GaCu2TiLa (space group I-4m2, No. 119) by r2SCAN (remark: doubtful: two programs disagree under PBEsol) → Drude plasma energy (along c) 2.278 eV, resistivity times mean free path, ρλ (along c) 23.61 10⁻¹⁶ Ω m²
Si3C (space group P-4m2, No. 115), +1.6% biaxial strain in the (001) plane by PBEsol (remark: doubtful) → Drude plasma energy (along c) 1.267 eV